Simulation summary

DFT (r2SCAN) run on URuGa₅ (P4/mmm), Mössbauer hyperfine parameters of 99Ru finished: Ru isomer shift relative to Ru metal = -0.32 mm/s, nuclear quadrupole coupling constant of ruthenium = -0.23 mm/s, Vzz(Ru) = -2.92 ×10²¹ V/m², asymmetry parameter of the electric field gradient at Ru = 0.00
r2SCAN+rVV10 run on anti-Ruddlesden-Popper Ba₄Sb₂O (I4/mmm) finished: ΔEf = -1.81 eV per atom
DFT (r2SCAN) run on YSi3 (I4/mmm), (101) surface, ending in 2 Si over Si finished: perpendicular relaxation of the outermost silicon atoms away from the slab's central plane = -0.12 Å
DFT (r2SCAN) run on Mg₂Cd₄TeSSe₄ (C2/m), -0.75% biaxial strain in the (001) plane (remark: without LO-TO splitting) finished: highest Γ-point phonon frequency = 233 cm-1
DFT (r2SCAN) run on Ca₂Co₄Ge₃P (P4mm) finished: ΔEf = -0.52 eV per atom
r2SCAN + SOC run on In₂Sn₃S₇ (P2₁/m) (remark: The undoped crystal's own electrons and holes change the coefficient by 10 μV/K or more up to 10¹⁸ per cm³ at 600 K and up to 10¹⁹ at 900 K, and the second set's often at heavier doping and lower temperature too. Those values hang on the gap, and on giving electrons and holes the same relaxation time. r2SCAN usually makes a gap too narrow. HSE06 gives these bands a gap of 1.02 eV) finished: intrinsic electrical conductivity in the most conductive direction divided by the relaxation time at 600 K = 0.014 ×10¹⁸ per Ω m s, intrinsic electrical conductivity in the most conductive direction divided by the relaxation time at 900 K = 0.22 ×10¹⁸ per Ω m s, relaxation-time-normalized conductivity at 600 K (undoped, second-highest principal value) = 0.0085 ×10¹⁸ per Ω m s, relaxation-time-normalized conductivity at 900 K (undoped, second-highest principal value) = 0.10 ×10¹⁸ per Ω m s, electrical conductivity divided by relaxation time (undoped, third-best conducting axis, 600 K) = 0.0061 ×10¹⁸ per Ω m s, electrical conductivity divided by relaxation time (undoped, third-best conducting axis, 900 K) = 0.075 ×10¹⁸ per Ω m s
DFT (r2SCAN) run on CaCoN3 (Pmma) finished: bare plasma frequency ωpl = 2.21 eV, √⟨v_F²⟩ = 3.06 ×10⁵ m/s, resistivity–mean free path product (ρλ) = 33.5 ×10⁻¹⁶ Ω m², plasma frequency along the direction where it is lowest = 2.09 eV, plasma frequency along the direction where it is highest = 2.30 eV, ρλ product along the best axis = 31.8 ×10⁻¹⁶ Ω m²
r2SCAN shifted to the HSE06 gap run on Sr₃Ag₂Fe₂O₅Se₂ (I4/mmm) finished: refractive index n (λ → ∞) = 2.46, electronic part of the relative permittivity (εel) = 6.04, n(589 nm) = 2.69, long-wavelength birefringence = 0.098, birefringence (λ = 589 nm) = 0.089, threshold energy for direct absorption of 1 per micrometer = 2.39 eV
DFT (r2SCAN) run on Sc₃O (P6₃/mcm), (101̄0)-oriented surface, outermost layer Sc, subsurface ScO finished: perpendicular relaxation of the outermost scandium atoms away from the slab's central plane = -0.05 Å
DFT (r2SCAN) run on CoPt6Cu (Fm-3m) finished: g(EF) = 0.84 per eV per atom
DFT (r2SCAN) run on Na₃AlS₃ (P2₁/c) finished: electron DOS effective mass = 0.33 m_0, conduction band effective density of states Nc at 300 K = 4.7e+18 cm^-3, energy separation to the next conduction band = 0.82 eV, hole effective mass = 5.5 m_0, m*_DOS,h = 8.1 m_0, 300 K effective density of valence-band states NV = 5.8e+20 cm^-3
r2SCAN + SOC run on TlAuBr₆ (P1̄) finished: valence-band spin splitting = 0.00 meV, valence-band spin-splitting coefficient α = 0.00 eV Å, CB spin splitting = 0.00 meV, conduction band spin splitting parameter αc = 0.00 eV Å
DFT (r2SCAN) run on Mn2Au3Al (Cmmm) finished: ΔEf = -0.35 eV per atom
DFT (r2SCAN) run on Y₅Ru₂Sn (I4/mcm), Mössbauer hyperfine parameters of 119Sn finished: Sn IS vs. CaSnO₃ or SnO₂ = 1.81 mm/s, tin quadrupole splitting Δ = 0.07 mm/s, Vzz(Sn) = -0.79 ×10²¹ V/m², asymmetry parameter of the electric field gradient at Sn = 0.00
DFT (r2SCAN) run on Pt₉InAl₂ (P4/mmm) (remark: metallic, and in good metals electrons carry most of the heat) finished: Pugh ratio (K/G) = 2.84, longitudinal wave velocity = 4.45 km s⁻¹, shear sound velocity = 2.18 km s⁻¹, Debye velocity = 2.44 km s⁻¹, Debye temperature = 294 K, lower limit of lattice thermal conductivity = 0.80 W/(m·K)
DFT (r2SCAN) run on Sc₃CoAl₃Sn₂ (P6̄2m), Mössbauer hyperfine parameters of 119Sn finished: Sn IS vs. CaSnO₃ or SnO₂ = 1.73 mm/s, tin quadrupole splitting Δ = 0.88 mm/s, Vzz(Sn) = -10.6 ×10²¹ V/m², asymmetry parameter of the electric field gradient at Sn = 0.00
PET-OMat-S (machine-learned potential) run on K2RuO2F (P-3m1) finished: min. optical phonon freq. at Γ (imag. as negative) = 89.38 cm-1
DFT (r2SCAN) run on HfMnAl (Imma) finished: ΔEf = -0.39 eV per atom
DFT (r2SCAN) run on TaMn₇Ni₈As₈ (F4̄3m) finished: maximum local magnetic moment = 3.85 μB, spontaneous magnetization = 0.97 T, absolute spin polarisation at the Fermi level = 100 %, ferromagnetic stabilization energy relative to the lowest competing magnetic order = 60 meV per magnetic atom
r2SCAN+rVV10 run on Cs₂PbCd₂S₄ (C2/m) finished: ⟨q_Bader⟩(Cs) = 0.80 e, ⟨q_Bader⟩(Pb) = 1.04 e, ⟨q_Bader⟩(Cd) = 0.84 e, ⟨q_Bader⟩(S) = -1.08 e
PET-OMat-S (machine-learned potential) run on L10 NiPd (P4/mmm) finished: atomic volume = 13.2 A^3/atom
r2SCAN + SOC run on Fr₂ThI₆ (Fm3̄m) finished: valence-band spin splitting = 0.00 meV, valence-band spin-splitting coefficient α = 0.00 eV Å, CB spin splitting = 0.00 meV, conduction band spin splitting parameter αc = 0.00 eV Å
DFT (r2SCAN) run on MnFeSi (P-62m) finished: atomic volume = 12.1 A^3/atom
DFT (r2SCAN) run on SrAl₂Sb₂O₇ (R32), at 600 K finished: median mean free path of heat-carrying phonons = 12 nm, median group velocity of heat-carrying phonons = 2.4 km s⁻¹, median τph (heat carriers) = 5.1 ps
r2SCAN+rVV10 and r2SCAN run on chalcopyrite LiGaTe₂ (I4̄2d) finished: largest thickness-shear coupling k² = 0.0 %, maximum clamped-film piezoelectric constant e31,f = 0.02 C/m², maximum thin-film energy harvesting figure of merit = 0.01 GPa
DFT (r2SCAN) run on Zr₂CuAl₂ (C2/m) finished: Vzz(Cu) = 2.10 ×10²¹ V/m², asymmetry parameter of the electric field gradient at Cu = 0.23, Cu quadrupolar coupling magnitude = 11.1 MHz, Cu NQR frequency ν_NQR (highest line) = 5.62 MHz
DFT (r2SCAN) run on ordered Ba₀.₅Ca₀.₅AuSn (P3̄m1) finished: Vzz(Ba) = -2.35 ×10²¹ V/m², asymmetry parameter of the electric field gradient at Ba = 0.00, Ba quadrupolar coupling magnitude = 13.4 MHz, Ba NQR frequency ν_NQR (highest line) = 6.70 MHz, Vzz(Ca) = 1.43 ×10²¹ V/m², asymmetry parameter of the electric field gradient at Ca = 0.00
MACE-MPA-0 (machine-learned potential) run on LaNiAs (I4₁md) finished: min. optical phonon freq. at Γ (imag. as negative) = 71.69 cm-1
DFT-LDA run on ZrIn₃ (I4/mmm), +1.2% biaxial strain in the (001) plane finished: min. optical phonon freq. at Γ (imag. as negative) = 76.84 cm-1
HSE06 + SOC run on Sr₂ZnN₂ (I4/mmm) finished: ratio of electrical conductivity to relaxation time at 900 K without doping = 0.00033 ×10¹⁸ per Ω m s
DFT (r2SCAN) run on ordered Cs₀.₅Na₀.₅MgSb (P3̄m1) finished: atomic volume = 32.6 A^3/atom
DFT (r2SCAN) run on Li₂PbIrCl₈ (P2/m) finished: atomic volume = 23.4 A^3/atom